cesium metaborate (CsBO2) in R-3c by r2SCAN+rVV10 => formation energy -2.47 eV/atom; vs measured: formation enthalpy = -972 kJ/mol (298 K)
TiMnFe in Cmcm by DFT (r2SCAN) => density 6.53 g/cm³, cohesive energy 4.32 eV/atom, states at Fermi level 0.58 per eV per atom
As2Te in P-3m1 by r2SCAN+D4 => density 6.12 g/cm³, energy above competing phases 53 meV/atom, states at Fermi level 0.05 per eV per atom
kesterite-type ZnCu2GeTe4 by r2SCAN+rVV10 => shear modulus 27 GPa, Young's modulus 70 GPa